Calculated properties

When PdSe (palladium(II) selenide) (No. 225) is calculated with PBEsol, the conventional cell volume is 140.5 Å³, the number of formula units Z is 4 and the volume per atom is 17.57 Å³.
We ran GFN1-xTB (tight binding) on ordered Si0.5Ge0.5 (No. 166) and found that its conventional cell volume (hexagonal axes) is 551.9 Å³ and its number of atoms in the cell is 24.
When Li2TlBiBr6 (R-3) is calculated with LDA, the conventional cell volume (hexagonal axes, 30 atoms) is 913.2 Å³.
When BeHF (No. 12) is calculated with r2SCAN+rVV10, the conventional cell volume (36 atoms) is 379.8 Å³ and the volume per atom is 10.55 Å³.
When ordered Hg0.5Zn0.5Te (No. 160) is calculated with PBEsol, the conventional cell volume (hexagonal axes) is 372.0 Å³ and the number of atoms in the cell is 12.
We ran r2SCAN+U on Y2Cr2O7 (No. 88) and found that its conventional cell volume is 491.9 Å³ and its number of atoms in the cell is 44.
We ran HSE06 on Na2BeP2O7 (C2) and found that its conventional cell volume is 310.3 Å³, its number of atoms in the cell is 24 and its volume per atom is 12.93 Å³.
When Ba2Zn2AsSbF2 (No. 99) is calculated with r2SCAN, the conventional cell volume is 184.3 Å³, the number of atoms in the cell is 8 and the volume per atom is 23.04 Å³.
We ran OFR2 on Hf3N (No. 182) and found that its conventional cell volume (Z = 2) is 136.2 Å³ and its volume per atom is 17.03 Å³.
We ran r2SCAN on Al7N2P4As (No. 160) and found that its conventional cell volume (hexagonal axes) is 745.3 Å³ and its number of atoms in the cell is 42.
We ran r2SCAN on TiNbC2 (No. 166) and found that its conventional cell volume (hexagonal axes) is 128.7 Å³ and its number of atoms in the cell is 12.
We ran mBEEF on Rb2ZrClI3Br2 (No. 8) and found that its conventional cell volume (Z = 2) is 737.1 Å³.
When MoCrSb4 (No. 10) is calculated with PBEsol, the conventional cell volume is 134.9 Å³ and the number of formula units Z is 1.
When Zn2W3O8 (No. 186) is calculated with r2SCAN, the conventional cell volume is 288.6 Å³ and the number of formula units Z is 2.
When Ca4As2HBr (R-3m) is calculated with PBEsol, the conventional cell volume (hexagonal axes, Z = 3) is 587.0 Å³ and the volume per atom is 24.46 Å³.
We ran rev-vdW-DF2 on ZrPt2S4Te2 (No. 12) and found that its conventional cell volume (18 atoms) is 412.2 Å³.
We ran PET-OMAD-S (machine-learned potential) on TiPtSi (No. 189) and found that its conventional cell volume is 131.6 Å³ and its number of formula units Z is 3.
When HfNb4Mo (No. 38) is calculated with PBEsol, the conventional cell volume (12 atoms) is 212.2 Å³ and the volume per atom is 17.68 Å³.
We ran r2SCAN on Ni2VTe2 (No. 99) and found that its conventional cell volume is 94.30 Å³ and its number of atoms in the cell is 5.
When La3PdZn (No. 12) is calculated with r2SCAN, the conventional cell volume is 548.9 Å³ and the number of atoms in the cell is 20.
We ran PBEsol0 on RbMgBi (P4/nmm) and found that its conventional cell volume is 208.4 Å³ and its number of formula units Z is 2.
When Fe4Pd6ZnAg (No. 139) is calculated with PBEsol, the conventional cell volume is 329.2 Å³, the number of formula units Z is 2 and the volume per atom is 13.72 Å³.
We ran EAM (force field) on ZrAu2Al (No. 194) and found that its conventional cell volume is 161.8 Å³, its number of formula units Z is 2 and its volume per atom is 20.23 Å³.
When Li3WO3H3 (R3) is calculated with PBEsol, the conventional cell volume (hexagonal axes, 30 atoms) is 297.4 Å³.